| crystal | symmetry | method | result |
|---|---|---|---|
| CsInSe | Cmcm | r2SCAN | cell volume V 440.7 Å³; number of formula units Z 4; volume per atom 36.72 Å³ |
| LaBiF$_{6}$ | Amm2 | r2SCAN+rVV10 | unit cell volume 217.3 Å³; number of formula units Z 2 |